First-principles data

Within DFT (PBEsol), Ga5P3Se3 in Pmm2, no. 25 is found to have a volume of the conventional unit cell (11 atoms) of 242.3 Å³.
NbTi3Se3Te5 in P3m1, no. 156 was studied in rev-vdW-DF2, where its unit cell volume (Z = 1) equals 302.5 Å³.
KLuZnTe3 (potassium lutetium zinc telluride) in Cmcm, no. 63 was studied in r2SCAN meta-GGA, where its conventional cell volume equals 784.6 Å³ and its number of atoms in the cell equals 24.
Ca2Zn4AlSn3 in C222 was studied in r2SCAN meta-GGA, where its volume of the unit cell (20 atoms) equals 439.2 Å³.
Within r2SCAN+U, CsLiNi12Sb2O18 in Cm is found to have a unit cell volume (68 atoms) of 791.5 Å³.
Within HSE06 hybrid DFT, SrMg5Pb2O in Cm is found to have a unit-cell volume of 407.4 Å³ and a number of atoms in the cell of 18.
Within MACE-MPA-0 (machine-learned potential), PtNiGe (platinum nickel germanide) in Amm2, no. 38 is found to have a unit cell volume (Z = 6) of 254.0 Å³.
rhombohedral graphite (C) was studied in DFT-LDA, where its unit-cell volume (hexagonal axes) equals 50.19 Å³, its number of atoms in the cell equals 6 and its volume per atom equals 8.365 Å³.
CuIn5Te8 in P-42m was studied in r2SCAN+rVV10, where its volume of the conventional unit cell equals 478.0 Å³ and its number of formula units Z equals 1.
HfNi12Ga3 intermetallic in P4/mmm, no. 123 was studied in DFT-LDA, where its conventional cell volume (Z = 1) equals 175.8 Å³.
SiSn in Pmma, no. 51 was studied in DFT (PBEsol), where its unit cell volume equals 106.5 Å³, its number of formula units Z equals 2 and its volume per atom equals 26.61 Å³.
Within r2SCAN+rVV10, GaIn3Sb2Se4 in R3m, no. 160 is found to have a conventional cell volume (hexagonal axes) of 893.1 Å³, a number of formula units Z of 3 and a volume per atom of 29.77 Å³.
Within r2SCAN meta-GGA, rhombohedral Sn2K2O3 in R-3m, no. 166 is found to have a unit cell volume (hexagonal axes) of 446.9 Å³ and a number of formula units Z of 3.
Al4InNAs4 in R3m, no. 160 was studied in DFT (PBEsol), where its conventional cell volume (hexagonal axes) equals 635.9 Å³ and its number of atoms in the cell equals 30.
Within PET-OMat-S (machine-learned potential), SrS3 in Aea2 is found to have a unit cell volume of 413.0 Å³ and a number of atoms in the cell of 16.
Within r2SCAN+rVV10, SrGa2Te4 (strontium gallium telluride) in Cccm, no. 66 is found to have a volume of the unit cell of 918.4 Å³ and a number of formula units Z of 4.
ThPdPtGe2 (thorium palladium platinum germanide) in P4/nmm, no. 129 was studied in DFT (PBE), where its volume of the unit cell equals 193.3 Å³, its number of atoms in the cell equals 10 and its volume per atom equals 19.33 Å³.
Within vdW-DF3-opt2, WNbGe2 (tungsten niobium germanide) in P-6m2, no. 187 is found to have a unit cell volume (4 atoms) of 65.52 Å³.
Within CHGNet 0.3.0+D3(BJ) (machine-learned potential), Bi2OS2 in P4/nmm, no. 129 is found to have a cell volume of 209.3 Å³ and a number of atoms in the cell of 10.
MgCl2 (magnesium chloride) in P-4m2, no. 115 was studied in r2SCAN+rVV10, where its unit-cell volume (Z = 1) equals 77.55 Å³ and its volume per atom equals 25.85 Å³.
Within r2SCAN+rVV10, RbKPb2S3 (rubidium potassium lead sulfide) in P-1, no. 2 is found to have a cell volume V of 432.3 Å³, a number of atoms in the cell of 14 and a volume per atom of 30.88 Å³.
Ga2CO in P3m1 was studied in SevenNet-l3i5 (machine-learned potential), where its cell volume (Z = 1) equals 51.28 Å³ and its volume per atom equals 12.82 Å³.
Np6PuO12 (neptunium plutonium oxide) in R-3, no. 148 was studied in r2SCAN meta-GGA, where its volume of the unit cell (hexagonal axes) equals 873.2 Å³ and its number of formula units Z equals 3.
Within r2SCAN+rVV10, C12H17NO4 in P-1, no. 2 is found to have a conventional cell volume of 556.2 Å³ and a number of atoms in the cell of 68.